First-principles data

We ran r²SCAN on CrAu3 (Pmmn) and found that its chromium 3d occupation number per atom is 5.0, its centroid of the occupied Cr 3d PDOS (EF = 0) is -1.57 eV, its gold 5d occupation number per atom is 9.7 and its centroid of the occupied Au 5d PDOS (EF = 0) is -4.59 eV.